compound & space group & case & method & remark & result \\
\hline
Zr3NiIrPtAl3 & P-6 & - & DFT (r2SCAN) & - & 4d-projected electron count per Zr site in the occupied bands 3.0; occupied Zr 4d band center relative to the Fermi level -2.70 eV; 3d-projected electron count per Ni site in the occupied bands 8.9; occupied Ni 3d band center relative to the Fermi level -2.28 eV; 5d-projected electron count per Ir site in the occupied bands 8.0; occupied Ir 5d band center relative to the Fermi level -3.36 eV \\
Cu$_3$Au(111) deposited on Na$_2$O(110) (antifluorite type) & - & - & r2SCAN+rVV10 & this method failed a lab check: a work of adhesion's change between two substrates & work of interfacial separation per unit area 1.12 J m-2; work of adhesion (limited to the metal's work of cohesion) 1.12 J m-2; Young's contact angle 108 degrees \\
NaPoSe2 & I41/amd & - & PET-MAD-S 1.6 (machine-learned potential) & - & bulk modulus K 41 GPa \\
alpha-TiNI & Pmmn & at 300 K & r2SCAN+rVV10 & - & frequency ω at which the normalized cumulative κ$_L$ of 100 nm grains reaches 50% 88 cm-1; frequency ω at which the normalized cumulative κ$_L$ of 100 nm grains reaches 90% 465 cm-1 \\
BaPbSn2O6 & Pmm2 & La substituting for Ba, 1 in 4 & hybrid DFT (HSE06) & doubtful: it includes the strain energy of another functional's geometry & ΔE$_{sub}$ -0.7 eV \\
trigonal La$_6$Ge$_2$RuS$_{14}$ & P3 & - & DFT (r2SCAN) & - & energy above the hull (EAH) 0.0 meV atom⁻¹; E$_{coh}$ 5.27 eV atom⁻¹; mass density 4.70 g/cc \\
orthorhombic Ga$_2$Na$_2$GeS$_6$ & Fdd2 & - & DD-RSH-CAM with spin-orbit coupling & - & computed lowest direct band-to-band transition energy minus band gap in DD-RSH-CAM 0.00 eV \\
Mn2ZrSnO6 & R3 & at 600 K & r2SCAN+U & - & a-axis lattice thermal conductivity 3.7 W/(m·K); lattice thermal conductivity along the b axis 3.7 W/(m·K); lattice thermal conductivity along the c axis 3.4 W/(m·K) \\